Calculated properties

We ran r²SCAN + SOC on valence-band holes in MgHg4Te5 in I-4m2 (remark: The undoped crystal's own electrons and holes change the coefficient by 10 μV/K or more up to 10¹⁹ per cm³ at 300 K, up to 10¹⁹ at 600 K and up to 10²⁰ at 900 K, and the second set's often at heavier doping and lower temperature too. Those values, of which some even have their sign reversed, hang on the gap, and on giving electrons and holes the same relaxation time. r2SCAN can close a real gap. HSE06 gives these bands a gap of 0.22 eV) and found that its maximum power factor per unit relaxation time (PF/τ) for Seebeck magnitudes ≥ 100 μV/K at 600 K is 9.9 ×10¹⁰ W/(m K² s).
When a neutral Pb vacancy in PbNb3S6 in P63/mcm (Pb-rich) is calculated with r2SCAN, the defect formation enthalpy ΔHf is 1.44 eV.
We ran r²SCAN+U on CoGaNbO6 in P2_12_12_1 and found that its crystallographic density Dx is 5.07 g cm⁻³ and its E_compound − E_competing phases is 183 meV atom⁻¹.
When a (11-20)-oriented surface of ThSi2 in P6/mmm is calculated with r2SCAN, the electron work function is 3.70 eV.
We ran HSE06 on CdZnSn2As4 in I-4 (at 4.5 GPa) and found that its calculated minimum direct band gap is 0.767 eV.
In experiments on SnSe (orthorhombic distorted rock salt), the band gap is 0.9 eV (300 K, indirect). When beta-SnSe is calculated with HSE06, the calculated electronic band gap is 0.53 eV.
We ran r2SCAN on Li2In3Sn3 in R-3m and found that its Fermi velocity (RMS average) is 5.54 10⁵ m/s, its ωp (E ∥ a) is 2.77 eV, its unscreened plasma frequency along b is 2.77 eV and its plasma frequency for light polarized along c is 1.01 eV.
We ran r²SCAN+rVV10 with HSE06 band edges on I222 Ag2BaSnSe4(001) on P3221 SiO2(01-11) and found that its valence band offset ΔEv (positive if lower in SiO2) is 4.14 eV and its conduction band offset ΔEc (positive if lower in SiO2) is -2.85 eV.